Formula, Symmetry, Theory, 300 K resistivity of 8-nm-wide square nanowires calculated with the r²SCAN functional [μΩ·cm]
Nb3SiC3, P63/mmc, r²SCAN, 65.3
LiOsPt, P3m1, r²SCAN, 9.4
Mg3Ni2Ti, Fd-3m, r²SCAN, 52.6